At the r2SCAN meta-GGA level, Pt2Ag7Au2 [C2/m, #12] shows a states at the Fermi level per eV per atom of its element (Pt 5d) of 0.42, a states at the Fermi level per eV per atom of its element (Ag 4d) of 0.049 and a states at the Fermi level per eV per atom of its element (Au 5d) of 0.087.